Computed values

K2MoO2S2 (C2/c) by r²SCAN+rVV10 -> average volume per atom 22.4 Å³ per atom
NbPd5As (P4/mmm) by r2SCAN -> average volume per atom 16.0 Å³ per atom